DFT results

CaAs2O6 (P-31m), As_i / r2SCAN with HSE06 band edges / transition level above valence band (+5/+3) 1.85 eV / transition level below conduction band (+5/+3) 3.86 eV / transition level above valence band (+3/+1) 2.64 eV / transition level below conduction band (+3/+1) 3.07 eV / transition level above valence band (+1/0) 4.61 eV / transition level below conduction band (+1/0) 1.10 eV
Zn2AlO2N (Cmc21), Al_Zn / HSE06 / transition level above valence band (+1/0) 3.26 eV / transition level below conduction band (+1/0) 0.05 eV
Bi12GeO20 (I23), Bi_i / r2SCAN with HSE06 band edges (remark: further charges may be stable) / transition level above valence band (+3/+2) 2.82 eV / transition level below conduction band (+3/+2) 0.80 eV
As2O5 (P212121), As vacancy, site 4a at 0.12 0.65 0.9 / r2SCAN with HSE06 band edges (remark: further charges may be stable) / transition level above valence band (+1/0) 1.79 eV / transition level below conduction band (+1/0) 1.98 eV / transition level above valence band (0/-1) 2.42 eV / transition level below conduction band (0/-1) 1.34 eV / transition level above valence band (-1/-3) 2.98 eV / transition level below conduction band (-1/-3) 0.79 eV
diamond cubic Si (Fd-3m), Sb_Si-Zn_Si pair / r2SCAN / transition level above valence band (0/-1) 0.17 eV
SrMg2N2 (P-3m1), C_N / r2SCAN with HSE06 band edges / transition level above valence band (+3/+2) 0.00 eV / transition level below conduction band (+3/+2) 2.91 eV / transition level above valence band (0/-1) 1.47 eV / transition level below conduction band (0/-1) 1.44 eV
BaZnPF (P4/nmm), P vacancy / DD-RSH-CAM (remark: further charges may be stable) / transition level above valence band (+3/+2) 0.12 eV / transition level below conduction band (+3/+2) 1.63 eV / transition level above valence band (+2/+1) 0.29 eV / transition level below conduction band (+2/+1) 1.45 eV / transition level above valence band (+1/0) 1.73 eV / transition level below conduction band (+1/0) 0.01 eV
Sr2ZnMoO6 (I4/m), Zn_Mo / HSE06 / transition level above valence band (-2/-3) 1.65 eV / transition level below conduction band (-2/-3) 1.99 eV / transition level above valence band (-3/-4) 1.92 eV / transition level below conduction band (-3/-4) 1.73 eV